Ga26SbN27 (Fm-3m)
functional: r²SCANh
unit-cell volume (216 atoms): 2056 Å³

Sr2Zn6Si3 (P-62m, hexagonal)
functional: DFT (r2SCAN)
unit cell volume: 210.9 Å³
number of formula units Z: 1

ordered W0.5Mo0.5Ru (P4/mmm, tetragonal)
functional: DFT (LDA)
cell volume: 56.51 Å³
number of atoms in the cell: 4

BaAl2HfO6 (R32)
functional: r²SCAN+D3(BJ)-ATM
volume of the unit cell (hexagonal axes, 30 atoms): 322.1 Å³
volume per atom: 10.74 Å³

NbZr5C6 (P-3m1)
functional: DFT (r2SCAN)
volume of the conventional unit cell (12 atoms): 152.8 Å³

CuAlF4 (Cmmm, orthorhombic)
functional: PBE+D3(BJ)
unit cell volume (12 atoms): 145.6 Å³

Nb4O5 (P42/nmc, tetragonal)
functional: DFT-PBEsol
unit-cell volume: 209.7 Å³
number of atoms in the cell: 18

AlTiN2 (R-3m, rhombohedral)
functional: DFT (r2SCAN)
unit-cell volume (hexagonal axes, 12 atoms): 107.0 Å³
volume per atom: 8.920 Å³

orthorhombic CaCl2 (Pnnm)
functional: PBEsol+D3
volume of the unit cell: 157.7 Å³
number of formula units Z: 2

Pd3In (Pm-3m, cubic)
functional: DFT (r2SCAN)
unit cell volume: 63.96 Å³
number of atoms in the cell: 4

Ge
functional: DFT (r2SCAN)
unit cell volume (8 atoms): 182.6 Å³

ordered SbGa0.75Al0.25N2 (P3m1, trigonal)
functional: DFT-PBEsol
volume of the conventional unit cell: 239.6 Å³
number of atoms in the cell: 16

ordered Hf0.75Ti0.25C (P4/mmm, tetragonal)
functional: DFT (r2SCAN)
volume of the conventional unit cell: 95.84 Å³
number of atoms in the cell: 8
volume per atom: 11.98 Å³

RuTa4N3 (P-6m2, hexagonal)
functional: DFT (r2SCAN)
unit cell volume: 96.40 Å³
number of atoms in the cell: 8

Cu7Zn2Al2 (Imm2, orthorhombic)
functional: DFT (r2SCAN)
unit cell volume (22 atoms): 280.7 Å³

Pd4AuCuSn2 (Pmmm, orthorhombic)
functional: SOGGA11
volume of the unit cell (8 atoms): 133.7 Å³
volume per atom: 16.71 Å³

rock-salt BaS
functional: DFT-PBE
volume of the unit cell: 267.7 Å³
number of formula units Z: 4

Mg3Nb6O11 (P-3m1)
functional: DFT-PBEsol
conventional cell volume (Z = 1): 233.8 Å³

Hf2N (P42/mnm, tetragonal)
functional: DFT-PBEsol
cell volume V: 90.94 Å³
number of atoms in the cell: 6

Mg4IrAgSn2 (P-6m2, hexagonal)
functional: PET-OMAD-S (machine-learned potential)
volume of the conventional unit cell (8 atoms): 159.3 Å³
volume per atom: 19.91 Å³

SrRhP (P213, cubic)
functional: DFT (r2SCAN)
unit cell volume: 254.0 Å³
number of atoms in the cell: 12
volume per atom: 21.17 Å³

MnAl (Pm-3m, cubic)
functional: DFT-PBEsol
cell volume (2 atoms): 24.89 Å³

Sc3SbO6 (R-3, rhombohedral)
functional: DFT (r2SCAN)
unit cell volume (hexagonal axes, Z = 6): 773.4 Å³

Rb2PdCuCl6 (Fm-3m, cubic)
functional: HISS
unit cell volume (Z = 4): 942.0 Å³

Sr2MnWO6 (P21/c, monoclinic)
functional: r²SCAN+U+rVV10
cell volume: 256.6 Å³
number of formula units Z: 2

NiIrZnGa (R-3m)
functional: DFT (r2SCAN)
unit cell volume (hexagonal axes, Z = 6): 309.6 Å³

MoSn3S4Se4 (P3m1, trigonal)
functional: r²SCAN+rVV10
unit-cell volume: 282.0 Å³
number of formula units Z: 1

LiZn2InSe4 (P-42m, tetragonal)
functional: DFT (r2SCAN)
volume of the conventional unit cell (8 atoms): 193.6 Å³

Na2YLaO4 (P2/m, monoclinic)
functional: OFR2
unit cell volume (8 atoms): 117.1 Å³

Mn3P2 (R32, rhombohedral)
functional: DFT (r2SCAN)
volume of the unit cell (hexagonal axes): 268.5 Å³
number of atoms in the cell: 15

PdRhSe3 (R-3, rhombohedral)
functional: DFT-PBEsol
cell volume (hexagonal axes): 576.6 Å³
number of atoms in the cell: 30

K2Ce2CrSe6 (C2/m, monoclinic)
functional: r²SCAN+rVV10
volume of the unit cell: 660.7 Å³
number of formula units Z: 2